Simulation summary

Within DFT (r2SCAN), rhombohedral CuTaF6 (space group R-3, No. 148) is found to have a conventional cell volume (hexagonal axes, Z = 3) of 335.8 Å³ and a volume per atom of 13.99 Å³.

triclinic CdPbGePAs (space group P1, No. 1) was studied in hybrid DFT (HSE06), where its conventional cell volume equals 125.3 Å³, its number of formula units Z equals 1 and its volume per atom equals 25.06 Å³.

Fe5Ge3 (space group I4/mcm) was studied in DFT-PBEsol, where its conventional cell volume (32 atoms) equals 384.9 Å³ and its volume per atom equals 12.03 Å³.

cubic CsAu (space group Fm-3m, No. 225) was studied in DFT-PBEsol, where its conventional cell volume equals 358.2 Å³ and its number of formula units Z equals 4.

Within DFT (r2SCAN), rhombohedral YAu3Zn3 (space group R-3, No. 148) is found to have a conventional cell volume (hexagonal axes, 42 atoms) of 777.0 Å³.

monoclinic Na2ScSbSe4 (space group P2/m, No. 10) was studied in rMS-RPBEl, where its conventional cell volume (Z = 1) equals 203.9 Å³.

orthorhombic Au4PbSiP4 (space group Amm2, No. 38) was studied in PET-MAD-S 1.6 (machine-learned potential), where its conventional cell volume (Z = 2) equals 406.9 Å³.

Al2Te2S (space group P-3m1) was studied in r2SCAN+rVV10, where its conventional cell volume equals 149.7 Å³, its number of formula units Z equals 1 and its volume per atom equals 29.93 Å³.

Within MACE-MPA-0 (machine-learned potential), MnRhCoSi (space group F-43m) is found to have a conventional cell volume of 198.3 Å³ and a number of formula units Z of 4.

Within DFT (r2SCAN), hexagonal InCuSc2O4 (space group P-6m2, No. 187) is found to have a conventional cell volume of 108.0 Å³ and a number of formula units Z of 1.

Within DFT (r2SCAN), Ta2O5 (space group Pmmn) is found to have a conventional cell volume (14 atoms) of 194.2 Å³.

Within DFT-PBEsol, orthorhombic InGaAlP3 (space group Imm2, No. 44) is found to have a conventional cell volume (12 atoms) of 262.5 Å³ and a volume per atom of 21.87 Å³.

Within DFT-PBEsol, orthorhombic WSe3 (space group Pbcm, No. 57) is found to have a conventional cell volume of 602.7 Å³, a number of formula units Z of 4 and a volume per atom of 37.67 Å³.

monoclinic FePS (space group P2_1/c, No. 14) was studied in DFT (r2SCAN), where its conventional cell volume (12 atoms) equals 156.1 Å³ and its volume per atom equals 13.01 Å³.

Within DFT-PBEsol, rhombohedral Sc2AsS (space group R-3m, No. 166) is found to have a conventional cell volume (hexagonal axes) of 221.3 Å³ and a number of atoms in the cell of 12.

tetragonal LuTaO4 (space group P-4m2, No. 115) was studied in DFT-PBE, where its conventional cell volume equals 68.89 Å³, its number of formula units Z equals 1 and its volume per atom equals 11.48 Å³.

trigonal Li2F (space group P-3m1, No. 164) was studied in DFT-PBE, where its conventional cell volume equals 36.77 Å³, its number of formula units Z equals 1 and its volume per atom equals 12.26 Å³.

NiAs-type TiSe (space group P6_3/mmc, No. 194) was studied in DFT-PBE, where its conventional cell volume (4 atoms) equals 68.96 Å³.

Within PET-OMat-S (machine-learned potential), hexagonal Na3Sb (space group P63/mmc) is found to have a conventional cell volume of 239.3 Å³ and a number of formula units Z of 2.

Within hybrid DFT (HSE06), Zn5NiO6 (space group C2/m) is found to have a conventional cell volume of 231.7 Å³, a number of atoms in the cell of 24 and a volume per atom of 9.655 Å³.

Within vdW-DF3-opt1, monoclinic Sn2Si3Ge3 (space group Cm, No. 8) is found to have a conventional cell volume (16 atoms) of 388.6 Å³.

NbNiSi (space group P4/nmm) was studied in MACE-MPA-0 (machine-learned potential), where its conventional cell volume equals 82.50 Å³ and its number of atoms in the cell equals 6.

monoclinic Mg2Ge2PAs3 (space group C2, No. 5) was studied in DFT (r2SCAN), where its conventional cell volume equals 383.0 Å³ and its number of formula units Z equals 2.

HfRh3 (space group Pm-3m) was studied in LAK, where its conventional cell volume equals 62.86 Å³ and its number of atoms in the cell equals 4.

Within DFT (r2SCAN), monoclinic LuMgAlSiO6 (space group Pc, No. 7) is found to have a conventional cell volume of 181.8 Å³, a number of formula units Z of 2 and a volume per atom of 9.090 Å³.

Within DFT-PBEsol, monoclinic Sr2PtCuAl4 (space group Pm, No. 6) is found to have a conventional cell volume of 170.6 Å³ and a number of atoms in the cell of 8.

Sc4Be3Ge4 (space group C2/m) was studied in DFT (r2SCAN), where its conventional cell volume (Z = 2) equals 352.9 Å³.

cubic CdMgAuSn (space group F-43m, No. 216) was studied in PET-MAD-S 1.6 (machine-learned potential), where its conventional cell volume equals 339.9 Å³ and its number of atoms in the cell equals 16.

cubic MgGa3 (space group Pm-3m, No. 221) was studied in DFT-PBEsol, where its conventional cell volume equals 70.46 Å³ and its number of formula units Z equals 1.

LiMnSnS4 (space group Imma) was studied in DFT-PBE, where its conventional cell volume equals 553.3 Å³ and its number of formula units Z equals 4.

Within DFT (r2SCAN), trigonal ScInPbBr6 (space group P312, No. 149) is found to have a conventional cell volume of 327.7 Å³ and a number of formula units Z of 1.

tetragonal POBr (space group P4/nmm, No. 129) was studied in r2SCAN+D3(BJ), where its conventional cell volume (Z = 2) equals 96.57 Å³.